monoclinic Fe$_2$RaSe$_3$ [No. 6]
functional: r²SCAN+rVV10
electrons per atom (filled shells, Fe 3d): 6.5
band centre from the valence band top (filled shells, Fe 3d): -2.98 eV
electrons per atom (filled shells, Se 4p): 5.0
band centre from the valence band top (filled shells, Se 4p): -2.92 eV

ZnV3O8 [P1], (1-10) surface, ending in O over O and Zn
functional: DFT (r2SCAN)
work function: 5.9 eV

2H-Se$_2$W [No. 194], ($\mathrm{Mo_{W}}$ + $\mathrm{Va_{W}}$) complex
functional: DFT (r2SCAN)
binding energy (positive if they attract) (Mo_W(0) + v_W(0) → Mo_W–v_W(0)): -0.04 eV
binding energy (positive if they attract) (Mo_W(0) + v_W(-1) → Mo_W–v_W(-1)): -0.01 eV
binding energy (positive if they attract) (Mo_W(0) + v_W(-2) → Mo_W–v_W(-2)): 0.02 eV
binding energy (positive if they attract) (Mo_W(0) + v_W(-3) → Mo_W–v_W(-3)): 0.07 eV

orthorhombic AsPd$_4$Sb [No. 36]
functional: DFT (r2SCAN)
mean Bader basin volume (Pd): 16.5 Å³
mean Bader basin volume (Sb): 18.8 Å³
mean Bader basin volume (As): 14.9 Å³